When CdS2O6 (space group R-3, no. 148) is calculated with r2SCANh, the unit-cell volume (hexagonal axes, Z = 3) is 389.9 Å³.